Computed values

BaTi4O9 (Pmmn), electrons by r²SCAN+SOC -> thermopower at 300 K for a doping level of 1e+18 cm⁻³ -624 uV/K, thermopower at 300 K for a doping level of 1e+19 cm⁻³ -426 uV/K, thermopower at 300 K for a doping level of 1e+20 cm⁻³ -234 uV/K, thermopower at 300 K for a doping level of 1e+21 cm⁻³ -77 uV/K
monoclinic Li₃Sc(BO₃)₂ (P2₁/c, No. 14), positive charge carriers (holes) by HSE06+SOC -> thermopower at 300 K for a doping level of 1e+18 cm⁻³ 704 uV/K, thermopower at 300 K for a doping level of 1e+19 cm⁻³ 506 uV/K, thermopower at 300 K for a doping level of 1e+20 cm⁻³ 312 uV/K, thermopower at 300 K for a doping level of 1e+21 cm⁻³ 141 uV/K
monoclinic GeO₂ (C2, No. 5), positive charge carriers (holes) by HSE06+SOC (remark: The holes are so heavy that they may hop rather than move in bands, which the calculation assumes) -> thermopower at 300 K for a doping level of 1e+18 cm⁻³ 724 uV/K, thermopower at 300 K for a doping level of 1e+19 cm⁻³ 525 uV/K, thermopower at 300 K for a doping level of 1e+20 cm⁻³ 330 uV/K, thermopower at 300 K for a doping level of 1e+21 cm⁻³ 156 uV/K
orthorhombic potassium copper zirconium selenide KCuZrSe₃ (Cmcm, No. 63), CB electrons by HSE06+SOC -> thermopower at 300 K for a doping level of 1e+18 cm⁻³ -599 uV/K, thermopower at 300 K for a doping level of 1e+19 cm⁻³ -402 uV/K, thermopower at 300 K for a doping level of 1e+20 cm⁻³ -212 uV/K, thermopower at 300 K for a doping level of 1e+21 cm⁻³ -55 uV/K
mazorite (Ba₃(PO₄)₂), CB electrons by HSE06+SOC -> thermopower at 300 K for a doping level of 1e+18 cm⁻³ -619 uV/K, thermopower at 300 K for a doping level of 1e+19 cm⁻³ -421 uV/K, thermopower at 300 K for a doping level of 1e+20 cm⁻³ -225 uV/K, thermopower at 300 K for a doping level of 1e+21 cm⁻³ -70 uV/K
chalcopyrite BeGeAs₂, positive charge carriers (holes) by r²SCAN+SOC (remark: The undoped crystal's own electrons and holes change the coefficient by 10 μV/K or more up to 10¹⁸ per cm³ at 900 K, and the second set's often at heavier doping and lower temperature too. Those values hang on the gap, and on giving electrons and holes the same relaxation time. r2SCAN usually makes a gap too narrow. HSE06 gives these bands a gap of 1.19 eV) -> thermopower at 300 K for a doping level of 1e+18 cm⁻³ 426 uV/K, thermopower at 300 K for a doping level of 1e+19 cm⁻³ 238 uV/K, thermopower at 300 K for a doping level of 1e+20 cm⁻³ 96 uV/K, thermopower at 300 K for a doping level of 1e+21 cm⁻³ 34 uV/K
monoclinic Zr₂O(AsO₄)₂ (C2/m, No. 12), CB electrons by HSE06+SOC -> thermopower at 300 K for a doping level of 1e+18 cm⁻³ -740 uV/K, thermopower at 300 K for a doping level of 1e+19 cm⁻³ -542 uV/K, thermopower at 300 K for a doping level of 1e+20 cm⁻³ -345 uV/K, thermopower at 300 K for a doping level of 1e+21 cm⁻³ -159 uV/K
monoclinic Cu₂ZrTeS₂ (C2/m, No. 12), CB electrons by HSE06+SOC -> thermopower at 300 K for a doping level of 1e+18 cm⁻³ -472 uV/K, thermopower at 300 K for a doping level of 1e+19 cm⁻³ -277 uV/K, thermopower at 300 K for a doping level of 1e+20 cm⁻³ -110 uV/K, thermopower at 300 K for a doping level of 1e+21 cm⁻³ -10 uV/K